Computed values

| Formula | Symmetry | Theory | Result |
|---|---|---|---|
| Rb2IBrF2 | Cmcm | HSE06 | Γ-point frequency of the computational cell's topmost phonon branch 262.4 cm^-1; ΔE_mix vs. I4/mmm RbBrF and I4/mmm RbIF -17.33 meV atom⁻¹ |
| cubic perovskite CsMgCl3 | Pm-3m | PBEsol | Γ-point frequency of the computational cell's topmost phonon branch 277.0 cm^-1 |
| TaMnIrRh | Pmmm | PET-OMat-S (machine-learned potential) | Γ-point frequency of the computational cell's topmost phonon branch 250.7 cm^-1; ΔE_mix vs. P4/mmm TaMnIr2 and P4/mmm TaMnRh2 -6.172 meV atom⁻¹ |
| BaYZnAg3 | Cc | PET-OMat-S (machine-learned potential) | Γ-point frequency of the computational cell's topmost phonon branch 156.8 cm^-1 |